First-principles data

KSr5Ca5GdZn6Bi12 in Cm, no. 8 was studied in HSE06, where its calculated band gap Eg equals 0.3 eV. Within r2SCAN shifted to the HSE06 gap, orthorhombic Al2Mo3O12 is found to have an index of refraction for a-polarized light (589 nm) of 1.92, a b-axis refractive index at 589 nm of 1.93 and a c-axis refractive index at 589 nm of 1.93.